According to GFN1-xTB (tight binding), TiS2 (Pbcn) has a unit cell volume of 211.4 Å³ and a number of atoms in the cell of 12.

At the PET-OMAD-S (machine-learned potential) level, SnSe3 (P4/nmm) (remark: doubtful: it relaxed to a cell whose proportions differ from the given one's by over 8%) shows a cell volume V (8 atoms) of 188.9 Å³.

At the DFT-PBEsol level, BiSnSbTe4 (I-4m2) shows a unit cell volume of 468.3 Å³, a number of atoms in the cell of 14 and a volume per atom of 33.45 Å³.

At the r2SCAN+rVV10 level, InAuMgS2 (P21/m) shows a cell volume (80 atoms) of 1661 Å³.